{"formula": "VCuAl", "sg": "P4/nmm", "xc": "PET-OMAD-S (machine-learned potential)", "unit cell volume (Z = 2) [Å³]": 78.62}